compound; symmetry; functional; convex hull distance ΔE_hull [meV per atom]; energy of cohesion [eV atom⁻¹]; electronic DOS g(E_F) [per eV per atom]; bare linear specific-heat coefficient γ_b [mJ/(mol K²)]; density [g/cm3]
Sc5TiZn6; Cmmm; DFT (r2SCAN); 15; 3.17; 0.65; 18.4; 5.12